First-principles data

Cu4FeSe4 (I-42m) by r2SCAN meta-GGA => cell volume (18 atoms) 344.7 Å³, volume per atom 19.15 Å³
Mg2MnF6 (P-31m) by r²SCAN+U => cell volume (Z = 1) 103.4 Å³
TaRe (P4/nmm) by DFT (PBE) => cell volume 65.84 Å³, number of formula units Z 2, volume per atom 16.46 Å³
MnICl (Pmm2) by r²SCAN+U => cell volume 103.3 Å³, number of formula units Z 1, volume per atom 34.42 Å³
CaB2C4 (Amm2) by r2SCAN meta-GGA => cell volume (14 atoms) 150.1 Å³
RaSrBiAsO6 (R3) by PET-MAD-S 1.6 (machine-learned potential) => cell volume (hexagonal axes, 30 atoms) 434.4 Å³
InGaAlN3 (Cmc21) by PET-MAD-S 1.6 (machine-learned potential) => cell volume (24 atoms) 295.1 Å³
Mg3InN3 (P63/mmc) by optB88-vdW => cell volume 211.8 Å³, number of formula units Z 2
Sn5Si3 (P-43m) by r2SCAN meta-GGA => cell volume (8 atoms) 232.6 Å³, volume per atom 29.08 Å³
Pt3AgO (P4/nmm) by r2SCAN meta-GGA => cell volume 149.1 Å³, number of formula units Z 2
LiMg6InTe8 (Imm2) by r²SCAN+rVV10 => cell volume 1061 Å³, number of atoms in the cell 32
Y4AgGa3 (Imma) by r2SCAN meta-GGA => cell volume (Z = 4) 773.1 Å³
Ag9InSn2 (P-6m2) by PET-OMat-S (machine-learned potential) => cell volume 237.8 Å³, number of atoms in the cell 12, volume per atom 19.82 Å³
Cr2MoTe6 (C2/m) by r²SCAN+rVV10 (remark: doubtful) => cell volume (18 atoms) 473.6 Å³
BaGa2TiO6 (C2/c) by r2SCAN meta-GGA => cell volume 532.4 Å³, number of formula units Z 4
Sc3Zr (Pmmn) by MACE-MPA-0 (machine-learned potential) => cell volume (8 atoms) 187.0 Å³